Simulation summary

compound  symmetry  functional  result
SnO2  P6322  PBEsol  unit cell volume 285.7 Å³; number of formula units Z 4; volume per atom 23.81 Å³
Ag1 Cu3 Zn2  C2/m, no. 12  r2SCAN  cell volume 316.3 Å³; number of formula units Z 4
Sn4 Sr1 Y1  I-4m2, no. 119  r2SCAN  conventional cell volume (Z = 2) 367.5 Å³
SrAgZnGa  R3m  MACE-MPA-0 (machine-learned potential)  unit-cell volume (hexagonal axes) 295.1 Å³; number of atoms in the cell 12